Calculated properties

DFT-r2SCAN run on Mn4Fe2Ga3 (P-3m1, trigonal) finished: real part of the dielectric function at 633 nm = -1.7, imaginary part of the relative permittivity at 633 nm = 16
DFT-r2SCAN run on LaNi2Si (Cmcm, orthorhombic) finished: real part of the dielectric function at 633 nm = -1.1, imaginary part of the relative permittivity at 633 nm = 18
DFT-r2SCAN run on MoFe2 (Fd-3m, cubic) finished: real part of the dielectric function at 633 nm = 8.8, imaginary part of the relative permittivity at 633 nm = 38
DFT-r2SCAN run on Th2CoC (Cmcm, orthorhombic) finished: real part of the dielectric function at 633 nm = -1.5, imaginary part of the relative permittivity at 633 nm = 23
r²SCAN+rVV10 run on In15Bi4Sb (P4/mmm, tetragonal) finished: real part of the dielectric function at 633 nm = -31, imaginary part of the relative permittivity at 633 nm = 21
DFT-r2SCAN run on BaAuO2 (P6_3/mmc, hexagonal) finished: real part of the dielectric function at 633 nm = 4.7, imaginary part of the relative permittivity at 633 nm = 3.9
DFT-r2SCAN run on niobium (P6_3/mmc, hexagonal) finished: real part of the dielectric function at 633 nm = 0.38, imaginary part of the relative permittivity at 633 nm = 39
r²SCAN+rVV10 run on Ga2BiAs (P-4m2, tetragonal) finished: real part of the dielectric function at 633 nm = 12, imaginary part of the relative permittivity at 633 nm = 12
DFT-r2SCAN run on Li2MgPd4Al (R-3m, rhombohedral) finished: real part of the dielectric function at 633 nm = -9.8, imaginary part of the relative permittivity at 633 nm = 13
DFT-r2SCAN run on B2 LuZn (Pm-3m, cubic) finished: real part of the dielectric function at 633 nm = 0.90, imaginary part of the relative permittivity at 633 nm = 19
r²SCAN+rVV10 run on TlAgBiBr6 (P-31c, trigonal) finished: real part of the dielectric function at 633 nm = 4.8, imaginary part of the relative permittivity at 633 nm = 0.97
DFT-r2SCAN run on TbGa2 (P6/mmm, hexagonal) finished: real part of the dielectric function at 633 nm = 5.4, imaginary part of the relative permittivity at 633 nm = 11
r²SCAN+rVV10 run on Nb2S (P4/nmm) finished: real part of the dielectric function at 633 nm = -0.84, imaginary part of the relative permittivity at 633 nm = 20
DFT-r2SCAN run on ZrCoAl4 (Pmma, orthorhombic) finished: real part of the dielectric function at 633 nm = -0.72, imaginary part of the relative permittivity at 633 nm = 24
DFT-r2SCAN run on Ni2ZnAl2 (P-3m1, trigonal) finished: real part of the dielectric function at 633 nm = -3.9, imaginary part of the relative permittivity at 633 nm = 11
DFT-r2SCAN run on Sc4GaAlO (Cmcm) finished: real part of the dielectric function at 633 nm = -1.1, imaginary part of the relative permittivity at 633 nm = 17